Simulation summary

| Compound | Space group | Functional | Remark | Result |
|---|---|---|---|---|
| Cd2Mn3O8 | C2/m | DFT-r2SCAN | not the ground state | cell volume V 291.5 Å³; number of atoms in the cell 26 |
| Ni1 Pd1 Si1 | P$\bar{6}$2m, no. 189 | DFT-PBE | - | cell volume V 115.6 Å³; number of formula units Z 3 |
| C2 Co2 Eu1 | I4/mmm, no. 139 | DFT-r2SCAN | - | cell volume V (Z = 2) 117.6 Å³; volume per atom 11.76 Å³ |
| L10 PdPt | P4/mmm | EAM (force field) | - | cell volume V 29.49 Å³; number of formula units Z 1 |